Formula; Space group; Functional; Result
beta-USi2; P6/mmm; DFT-r2SCAN; "plasma frequency 2.77 eV; rms Fermi velocity 2.81 ×10⁵ m/s; resistivity times mean free path 21.0 ×10⁻¹⁶ Ω m²; lowest plasma frequency 1.96 eV; highest plasma frequency 3.09 eV; resistivity times mean free path along best axis 17.5 ×10⁻¹⁶ Ω m²"
cubic Mg3Ti2Al18; Fd-3m, no. 227; DFT-r2SCAN; "plasma frequency 2.88 eV; rms Fermi velocity 3.91 ×10⁵ m/s; resistivity times mean free path 26.4 ×10⁻¹⁶ Ω m²"
orthorhombic Nb3V2Ru; Cmmm, no. 65; DFT-r2SCAN; "plasma frequency 4.81 eV; rms Fermi velocity 4.01 ×10⁵ m/s; resistivity times mean free path 9.37 ×10⁻¹⁶ Ω m²; lowest plasma frequency 3.90 eV; highest plasma frequency 5.56 eV; resistivity times mean free path along best axis 7.24 ×10⁻¹⁶ Ω m²"
tetragonal La2NiAl7Ge4; P-42_1m, no. 113; DFT-r2SCAN; "plasma frequency 2.34 eV; rms Fermi velocity 4.24 ×10⁵ m/s; resistivity times mean free path 43.3 ×10⁻¹⁶ Ω m²; lowest plasma frequency 0.98 eV; highest plasma frequency 2.78 eV; resistivity times mean free path along best axis 31.8 ×10⁻¹⁶ Ω m²"
monoclinic TiIrAu; C2/m, no. 12; DFT-r2SCAN; "plasma frequency 3.62 eV; rms Fermi velocity 3.89 ×10⁵ m/s; resistivity times mean free path 15.8 ×10⁻¹⁶ Ω m²; lowest plasma frequency 3.06 eV; highest plasma frequency 3.88 eV; resistivity times mean free path along best axis 14.3 ×10⁻¹⁶ Ω m²"
TiTa6Mo2; C2/m; DFT-r2SCAN; "plasma frequency 5.16 eV; rms Fermi velocity 4.26 ×10⁵ m/s; resistivity times mean free path 8.23 ×10⁻¹⁶ Ω m²; lowest plasma frequency 3.80 eV; highest plasma frequency 6.85 eV; resistivity times mean free path along best axis 4.75 ×10⁻¹⁶ Ω m²"
ThIr2; Fd-3m; DFT-r2SCAN; "plasma frequency 4.13 eV; rms Fermi velocity 3.35 ×10⁵ m/s; resistivity times mean free path 10.4 ×10⁻¹⁶ Ω m²"
orthorhombic NbW6Mo5; Immm, no. 71; DFT-r2SCAN; "plasma frequency 6.19 eV; rms Fermi velocity 7.45 ×10⁵ m/s; resistivity times mean free path 10.4 ×10⁻¹⁶ Ω m²; lowest plasma frequency 5.91 eV; highest plasma frequency 6.44 eV; resistivity times mean free path along best axis 9.84 ×10⁻¹⁶ Ω m²"
monoclinic La4Ru2In5; P2/m, no. 10; DFT-r2SCAN; "plasma frequency 3.16 eV; rms Fermi velocity 3.90 ×10⁵ m/s; resistivity times mean free path 21.0 ×10⁻¹⁶ Ω m²; lowest plasma frequency 2.64 eV; highest plasma frequency 3.81 eV; resistivity times mean free path along best axis 15.7 ×10⁻¹⁶ Ω m²"
tetragonal Zr2VGe2; P4/mbm, no. 127; DFT-r2SCAN; "plasma frequency 1.78 eV; rms Fermi velocity 1.95 ×10⁵ m/s; resistivity times mean free path 34.0 ×10⁻¹⁶ Ω m²; lowest plasma frequency 1.69 eV; highest plasma frequency 1.82 eV; resistivity times mean free path along best axis 32.9 ×10⁻¹⁶ Ω m²"
tetragonal Sc3Pd4Ga; P4/mmm, no. 123; DFT-r2SCAN; "plasma frequency 5.08 eV; rms Fermi velocity 5.56 ×10⁵ m/s; resistivity times mean free path 11.0 ×10⁻¹⁶ Ω m²; lowest plasma frequency 4.85 eV; highest plasma frequency 5.53 eV; resistivity times mean free path along best axis 8.85 ×10⁻¹⁶ Ω m²"
La2Pt6ZnP; Pmmn; DFT-r2SCAN; "plasma frequency 3.04 eV; rms Fermi velocity 3.59 ×10⁵ m/s; resistivity times mean free path 21.0 ×10⁻¹⁶ Ω m²; lowest plasma frequency 2.81 eV; highest plasma frequency 3.21 eV; resistivity times mean free path along best axis 20.1 ×10⁻¹⁶ Ω m²"
AcPaNi2Si2; P-3m1; DFT-r2SCAN; "plasma frequency 1.71 eV; rms Fermi velocity 2.86 ×10⁵ m/s; resistivity times mean free path 51.7 ×10⁻¹⁶ Ω m²; lowest plasma frequency 1.70 eV; highest plasma frequency 1.72 eV; resistivity times mean free path along best axis 50.3 ×10⁻¹⁶ Ω m²"
monoclinic K2AgGeBr6; P2_1/c, no. 14; r²SCAN+rVV10; "plasma frequency 2.02 eV; rms Fermi velocity 5.18 ×10⁵ m/s; resistivity times mean free path 62.9 ×10⁻¹⁶ Ω m²; lowest plasma frequency 1.88 eV; highest plasma frequency 2.15 eV; resistivity times mean free path along best axis 59.6 ×10⁻¹⁶ Ω m²"
rhombohedral La6SeBr8; R-3, no. 148; r²SCAN+rVV10; "plasma frequency 3.08 eV; rms Fermi velocity 4.64 ×10⁵ m/s; resistivity times mean free path 26.1 ×10⁻¹⁶ Ω m²; lowest plasma frequency 0.27 eV; highest plasma frequency 3.77 eV; resistivity times mean free path along best axis 17.5 ×10⁻¹⁶ Ω m²"
Sr3NiTc2O9; P-3m1; r²SCAN+U; "plasma frequency 0.44 eV; rms Fermi velocity 0.74 ×10⁵ m/s; resistivity times mean free path 219 ×10⁻¹⁶ Ω m²; lowest plasma frequency 0.33 eV; highest plasma frequency 0.48 eV; resistivity times mean free path along best axis 194 ×10⁻¹⁶ Ω m²"
hexagonal Sc3CoIn3Ge2; P-62m, no. 189; DFT-r2SCAN; "plasma frequency 2.65 eV; rms Fermi velocity 4.16 ×10⁵ m/s; resistivity times mean free path 30.6 ×10⁻¹⁶ Ω m²; lowest plasma frequency 2.56 eV; highest plasma frequency 2.69 eV; resistivity times mean free path along best axis 30.5 ×10⁻¹⁶ Ω m²"
hexagonal V4ZnGaC2; P-6m2, no. 187; DFT-r2SCAN; "plasma frequency 2.81 eV; rms Fermi velocity 2.65 ×10⁵ m/s; resistivity times mean free path 18.4 ×10⁻¹⁶ Ω m²; lowest plasma frequency 1.67 eV; highest plasma frequency 3.23 eV; resistivity times mean free path along best axis 14.1 ×10⁻¹⁶ Ω m²"
orthorhombic Ti3Zn2Ga2; Cmmm, no. 65; DFT-r2SCAN; "plasma frequency 2.46 eV; rms Fermi velocity 2.66 ×10⁵ m/s; resistivity times mean free path 23.3 ×10⁻¹⁶ Ω m²; lowest plasma frequency 1.91 eV; highest plasma frequency 3.22 eV; resistivity times mean free path along best axis 14.2 ×10⁻¹⁶ Ω m²"
cubic TmBi; Fm-3m, no. 225; r²SCAN+rVV10; "plasma frequency 2.36 eV; rms Fermi velocity 7.50 ×10⁵ m/s; resistivity times mean free path 67.5 ×10⁻¹⁶ Ω m²"
Hf2MnRu; P4/mmm; DFT-r2SCAN; "plasma frequency 3.23 eV; rms Fermi velocity 3.35 ×10⁵ m/s; resistivity times mean free path 17.4 ×10⁻¹⁶ Ω m²; lowest plasma frequency 2.75 eV; highest plasma frequency 4.03 eV; resistivity times mean free path along best axis 12.0 ×10⁻¹⁶ Ω m²"
TiP-type HfAs; -; DFT-r2SCAN; "plasma frequency 3.06 eV; rms Fermi velocity 4.85 ×10⁵ m/s; resistivity times mean free path 27.6 ×10⁻¹⁶ Ω m²; lowest plasma frequency 2.35 eV; highest plasma frequency 3.37 eV; resistivity times mean free path along best axis 23.8 ×10⁻¹⁶ Ω m²"
trigonal Ba3Mg2Au4Ga2; P-3m1, no. 164; DFT-r2SCAN; "plasma frequency 3.53 eV; rms Fermi velocity 4.75 ×10⁵ m/s; resistivity times mean free path 22.0 ×10⁻¹⁶ Ω m²; lowest plasma frequency 3.08 eV; highest plasma frequency 3.74 eV; resistivity times mean free path along best axis 20.7 ×10⁻¹⁶ Ω m²"
Y3Mg2Au3Sn; Amm2; DFT-r2SCAN; "plasma frequency 3.20 eV; rms Fermi velocity 4.41 ×10⁵ m/s; resistivity times mean free path 22.2 ×10⁻¹⁶ Ω m²; lowest plasma frequency 2.41 eV; highest plasma frequency 4.31 eV; resistivity times mean free path along best axis 12.4 ×10⁻¹⁶ Ω m²"
orthorhombic Cu6InGe; Pmm2, no. 25; DFT-r2SCAN; "plasma frequency 7.13 eV; rms Fermi velocity 9.50 ×10⁵ m/s; resistivity times mean free path 9.56 ×10⁻¹⁶ Ω m²; lowest plasma frequency 6.67 eV; highest plasma frequency 7.91 eV; resistivity times mean free path along best axis 8.22 ×10⁻¹⁶ Ω m²"
monoclinic MoCoP; P2_1/m, no. 11; DFT-r2SCAN; "plasma frequency 1.64 eV; rms Fermi velocity 1.85 ×10⁵ m/s; resistivity times mean free path 35.9 ×10⁻¹⁶ Ω m²; lowest plasma frequency 1.09 eV; highest plasma frequency 2.12 eV; resistivity times mean free path along best axis 22.1 ×10⁻¹⁶ Ω m²"
rhombohedral Ba2Pd3Cu; R-3m, no. 166; DFT-r2SCAN; "plasma frequency 3.41 eV; rms Fermi velocity 4.34 ×10⁵ m/s; resistivity times mean free path 19.7 ×10⁻¹⁶ Ω m²; lowest plasma frequency 3.25 eV; highest plasma frequency 3.72 eV; resistivity times mean free path along best axis 17.0 ×10⁻¹⁶ Ω m²"
monoclinic YAu6Ga2; C2/m, no. 12; DFT-r2SCAN; "plasma frequency 5.40 eV; rms Fermi velocity 7.87 ×10⁵ m/s; resistivity times mean free path 14.2 ×10⁻¹⁶ Ω m²; lowest plasma frequency 4.96 eV; highest plasma frequency 5.90 eV; resistivity times mean free path along best axis 12.1 ×10⁻¹⁶ Ω m²"
MnPt2Cu; P4/mmm; DFT-r2SCAN; "plasma frequency 5.52 eV; rms Fermi velocity 6.73 ×10⁵ m/s; resistivity times mean free path 11.7 ×10⁻¹⁶ Ω m²; lowest plasma frequency 5.50 eV; highest plasma frequency 5.53 eV; resistivity times mean free path along best axis 11.7 ×10⁻¹⁶ Ω m²"
monoclinic Sr2Pd6InSi; C2/m, no. 12; DFT-r2SCAN; "plasma frequency 3.25 eV; rms Fermi velocity 5.20 ×10⁵ m/s; resistivity times mean free path 26.3 ×10⁻¹⁶ Ω m²; lowest plasma frequency 2.79 eV; highest plasma frequency 3.64 eV; resistivity times mean free path along best axis 21.3 ×10⁻¹⁶ Ω m²"
BaIr2Zn; R-3m; DFT-r2SCAN; "plasma frequency 2.40 eV; rms Fermi velocity 2.72 ×10⁵ m/s; resistivity times mean free path 30.7 ×10⁻¹⁶ Ω m²; lowest plasma frequency 1.17 eV; highest plasma frequency 2.82 eV; resistivity times mean free path along best axis 21.5 ×10⁻¹⁶ Ω m²"
L12 NbRu3; Pm-3m, no. 221; DFT-r2SCAN; "plasma frequency 7.86 eV; rms Fermi velocity 5.77 ×10⁵ m/s; resistivity times mean free path 4.91 ×10⁻¹⁶ Ω m²"